Compound; Symmetry; System; Functional; Result
rhodium orthophosphate; Imma; neutral P vacancy (V(P)), 8g position, fractional coordinates 0.25, 0.58, 0.25, P-rich chemical potential; r2SCAN; "ΔE_f without atomic relaxation 12.06 eV; ΔM_tot 3 Bohr magnetons"
RbMo3Te3; P63/m; neutral Rb vacancy (V(Rb)), μ_Rb at the Rb-rich limit; r2SCAN+rVV10; "ΔE_f without atomic relaxation 2.24 eV; ΔM_tot 0.0 Bohr magnetons"
ferroelectric LiTaO3; R3c; neutral Ta vacancy, Ta-rich; r2SCAN; "ΔE_f without atomic relaxation 20.63 eV; ΔM_tot 1 Bohr magnetons"
LaPd2Ga; Pnma; neutral Ga vacancy (V(Ga)), μ_Ga at the Ga-rich limit; r2SCAN; "ΔE_f without atomic relaxation 2.34 eV; ΔM_tot 0.0 Bohr magnetons"
2H-tungsten(IV) telluride; -; neutral Te vacancy (V(Te)), μ_Te at the Te-rich limit; r2SCAN+rVV10; "ΔE_f without atomic relaxation 3.32 eV; ΔM_tot 0.0 Bohr magnetons"
Cr3C; Pnma; neutral Cr vacancy, site 8d at 0.18 0.06 0.66, Cr-rich; r2SCAN; "ΔE_f without atomic relaxation 2.07 eV; ΔM_tot 1.3 Bohr magnetons"
Ca2CuZn2P3; P63/mmc; neutral P vacancy (V(P)), 4f site at (1/3, 2/3, 0.07), P-rich limit; r2SCAN; "ΔE_f without atomic relaxation 3.64 eV; ΔM_tot 1 Bohr magnetons"
D03 Ta3W; -; neutral Ta vacancy (V(Ta)), 4a site (0, 0, 0), Ta-rich conditions; r2SCAN; "ΔE_f without atomic relaxation 3.33 eV; ΔM_tot 0.0 Bohr magnetons"
Ga2GeO4; Ama2; neutral Ga vacancy (V(Ga)), μ_Ga at the Ga-rich limit; r2SCAN; ΔE_f without atomic relaxation 9.46 eV
titanium(III) phosphide; P63/mmc; neutral Ti vacancy (V(Ti)), μ_Ti at the Ti-rich limit; r2SCAN; "ΔE_f without atomic relaxation 3.73 eV; ΔM_tot 0.0 Bohr magnetons"
FeB-type YNi; Pnma; neutral Ni vacancy, Ni-rich; r2SCAN; "ΔE_f without atomic relaxation 1.20 eV; ΔM_tot 0.0 Bohr magnetons"
YIrF6; R-3; neutral F vacancy (V(F)), μ_F at the F-rich limit; r2SCAN; "ΔE_f without atomic relaxation 5.37 eV; ΔM_tot 1 Bohr magnetons"
CuNbO3; C2/m; neutral Cu vacancy (V(Cu)), 4g position, fractional coordinates 0, 0.15, 0, Cu-rich chemical potential; r2SCAN; ΔE_f without atomic relaxation 1.10 eV